Calculations on BaNiO3 (P63mc) with HSE06+BSE yield an energy of the lowest optically active exciton of 2.771 eV.